DFT results

According to derived from r2SCAN and from the RPA on formation and cohesion (on r2SCAN's orbitals), the vanadium ruthenium arsenide VRuAs (F-43m) has a RPA formation energy minus that of the density functional of 0.07 eV per atom.